crystal	space group	theory	result
Rb3Ca2Br6F	I4/mmm	r2SCAN+rVV10	cell volume V (24 atoms) 828.5 Å³; volume per atom 34.52 Å³
MnFe2ZnN	P4/mmm	DFT (PBEsol)	cell volume V 50.90 Å³; number of atoms in the cell 5
Mg8SeSTe6	Pm	r2SCAN+D3(BJ)	cell volume V 490.4 Å³; number of formula units Z 1; volume per atom 30.65 Å³
yellow-phase caesium lead iodide	-	DFT (PBE)	cell volume V 969.6 Å³; number of formula units Z 4; volume per atom 48.48 Å³
CaMg2CdTe4	I4/mmm	DFT (PBEsol)	cell volume V 443.8 Å³; number of formula units Z 2
Nb3C2As	P63/mmc	DFT (r2SCAN)	cell volume V 159.5 Å³; number of atoms in the cell 12; volume per atom 13.29 Å³
Ti3C2Si	P63/mmc	DFT (r2SCAN)	cell volume V (12 atoms) 144.1 Å³
HfTiZr2O8	Immm	RPBE	cell volume V 303.5 Å³; number of formula units Z 2